Computed values

compound & symmetry & theory & result \\
\hline
LiCuGe & Cmcm & r2SCAN & D$_{calc}$ 5.59 g/cm³; cohesive energy (E$_{coh}$) 3.34 eV per atom; electronic DOS g(E$_F$) 0.242 per eV per atom \\
CaF$_2$·3H$_2$O & P1 & r²SCAN+D3 & D$_{calc}$ 1.98 g/cm³ \\
Hg$_2$Ni$_3$PdS$_6$ & P$\bar{3}$m1 & r²SCAN+rVV10 & D$_{calc}$ 7.01 g/cm³; cohesive energy (E$_{coh}$) 3.65 eV per atom; electronic DOS g(E$_F$) 0.194 per eV per atom \\
D024 HfPd$_3$ & P6$_3$/mmc & r2SCAN & D$_{calc}$ 13.10 g/cm³; energy above the convex hull of competing phases -121 meV per atom; cohesive energy (E$_{coh}$) 5.55 eV per atom; electronic DOS g(E$_F$) 0.15 per eV per atom \\
Li$_2$NaSb & I$\bar{4}$m2 & r2SCAN & D$_{calc}$ 3.27 g/cm³; energy above the convex hull of competing phases 33 meV per atom; cohesive energy (E$_{coh}$) 2.36 eV per atom \\
CaRuGe4 & I4/mcm & r2SCAN & D$_{calc}$ 5.99 g/cm³; energy above the convex hull of competing phases 119 meV per atom; cohesive energy (E$_{coh}$) 4.28 eV per atom; electronic DOS g(E$_F$) 0.34 per eV per atom \\
B$_2$CaS$_4$ & I$\bar{4}$ & r²SCAN+rVV10 & D$_{calc}$ 2.56 g/cm³; energy above the convex hull of competing phases 63 meV per atom; cohesive energy (E$_{coh}$) 4.89 eV per atom \\
Al$_2$BeS$_4$ & I$\bar{4}$2m & r2SCAN & D$_{calc}$ 2.36 g/cm³; energy above the convex hull of competing phases -12 meV per atom; cohesive energy (E$_{coh}$) 4.51 eV per atom \\